Computed values

HSE06 run on beta′-molybdic anhydride (space group P2₁/c, monoclinic), v(O) defect, site 4e at 0.21 0.05 0.5 (remark: further charges may be stable) finished: charge-state transition level (2+/+) referenced to the VBM = 2.68 eV, charge-state transition level (2+/+) under the CBM = 0.15 eV